Calculated properties

Ba3(BO3)P (P63/mmc) by r²SCAN -> energy separation ΔE to the next valence band 0.32 eV